r2SCAN + spin-orbit coupling gives tetragonal Co<sub>4</sub>Mn<sub>3</sub>V (space group #139) a V orbital magnetic moment (spin quantization axis along c) of -0.018 μ_B, a Co orbital magnetic moment (spin quantization axis along c) of 0.040 μ_B, a μ<sub>orb</sub> of V (spins ∥ a) of -0.018 μ_B and a μ<sub>orb</sub> of Co (spins ∥ a) of 0.041 μ_B.

r2SCAN + spin-orbit coupling predicts that tetragonal CrCu<sub>2</sub>Te<sub>4</sub> (space group #121) has a Cu orbital magnetic moment (spin quantization axis along c) of 0.004 μ_B, a Cr orbital magnetic moment (spin quantization axis along c) of -0.012 μ_B and a μ<sub>orb</sub> of Cr (spins ∥ a) of -0.030 μ_B.